DFT results

With r2SCAN+rVV10, we obtain for Se [Cc] a C46 of 2.3 GPa.

With r2SCAN+rVV10, we obtain for PbNaAs [P6_3mc, No. 186] a C11 of 59.4 GPa, a C12 of 15.5 GPa, a C13 of 20.9 GPa, a C33 of 23.8 GPa and a C44 of 15.1 GPa.